At the r2SCAN meta-GGA level, LaPtCuSn2 (space group I-4m2) shows an occupation n_3d per Cu atom of 9.7, a mean energy of the filled copper 3d states measured from the Fermi level of -3.09 eV, an occupation n_5s per Sn atom of 1.4, a mean energy of the filled tin 5s states measured from the Fermi level of -7.93 eV, an occupation n_5p per Sn atom of 2.9 and a mean energy of the filled tin 5p states measured from the Fermi level of -3.11 eV. According to r2SCAN meta-GGA, CaAg3In2 (space group P63/mmc) has an occupation n_4d per Ag atom of 9.8, a mean energy of the filled silver 4d states measured from the Fermi level of -5.22 eV, an occupation n_5s per In atom of 1.5, a mean energy of the filled indium 5s states measured from the Fermi level of -5.50 eV, an occupation n_5p per In atom of 2.5 and a mean energy of the filled indium 5p states measured from the Fermi level of -2.78 eV.